Calculated properties

| Formula | Space group | Case | Method | Minimum optical phonon frequency ω_min at the Γ point (imaginary modes negative) [1/cm] |
|---|---|---|---|---|
| Cu₃Sn₄ | C2/m | [100]–[010] shear strain: +2.25% | PET-OMat-S (machine-learned potential) | 48.74 |